Simulation summary

| formula | case | method | unpaired-electron count n$_{unp}$ at a net charge of +1 | unpaired-electron count n$_{unp}$ at a net charge of 0 | unpaired-electron count n$_{unp}$ at a net charge of -1 |
|---|---|---|---|---|---|
| CsNiCl3-type CsCdBr$_3$ | Ba$_{\mathrm{Cs}}$ | r²SCAN+rVV10 with HSE06 band edges | 0.00 | 1 | 0.00 |